Simulation summary

* LaBiOTe₂ (P4/nmm, No. 129): r2SCAN+rVV10 conduction-band effective mass 0.19 m_e
* Au6ZnSn (C2/m): DFT (r2SCAN) worst-axis ρ_0λ 11.7 ×10⁻¹⁶ Ω m²